{"formula": "Ba3Sc2H2O5", "sg": "I4/mmm", "xc": "r2SCAN meta-GGA", "CV at 50 K [J/(mol K)]": 52, "CV at 100 K [J/(mol K)]": 112, "CV at 200 K [J/(mol K)]": 191, "CV at 298 K [J/(mol K)]": 234, "CV at 600 K [J/(mol K)]": 278, "CV at 1000 K [J/(mol K)]": 292}
{"formula": "Ge2Se3", "sg": "No. 166", "xc": "r2SCAN+rVV10", "E_hull [meV per atom]": 75, "cohesive energy [eV atom⁻¹]": 3.45, "DOS at EF [per eV per atom]": 0.44, "γ_bare [mJ/(mol K²)]": 5.20, "density [g/cm³]": 5.74}
{"formula": "BaGe2O4", "sg": "No. 14", "xc": "PET-MAD, harmonic, on a structure that the potential relaxed and DFT didn't", "MLIP ratio of the top to the bottom of the first phonon gap (1 if gapless)": 1.07, "ZPE (MLIP) [meV per atom]": 61.1, "harmonic lattice entropy at 298 K from ML force field phonons [J/(mol K)]": 169.4}
{"formula": "Sc2RhAl", "sg": "No. 123", "xc": "r2SCAN meta-GGA", "E_hull [meV per atom]": 65, "cohesive energy [eV atom⁻¹]": 5.00, "DOS at EF [per eV per atom]": 0.53, "γ_bare [mJ/(mol K²)]": 5.00, "density [g/cm³]": 5.11}
{"formula": "TiNbCAs", "sg": "No. 186", "xc": "r2SCAN meta-GGA", "E_hull [meV per atom]": 0.0, "cohesive energy [eV atom⁻¹]": 6.32, "DOS at EF [per eV per atom]": 0.21, "γ_bare [mJ/(mol K²)]": 1.96, "density [g/cm³]": 6.86}
{"formula": "FeCo2AlC", "sg": "No. 123", "xc": "PBEsol+DMFT", "Sommerfeld constant [mJ/(mol K²)]": 21.515}
{"formula": "FeNi15Cu4", "sg": "P4/mmm", "xc": "r2SCAN meta-GGA", "E_hull [meV per atom]": 43, "cohesive energy [eV atom⁻¹]": 4.49, "DOS at EF [per eV per atom]": 0.73, "γ_bare [mJ/(mol K²)]": 34.6, "density [g/cm³]": 9.21}
{"formula": "Zr3Te2", "sg": "No. 139", "xc": "r2SCAN+rVV10", "E_hull [meV per atom]": 43, "cohesive energy [eV atom⁻¹]": 5.44, "DOS at EF [per eV per atom]": 0.37, "γ_bare [mJ/(mol K²)]": 4.35, "density [g/cm³]": 6.86, "ΔEf with SOC [eV atom⁻¹]": -0.848}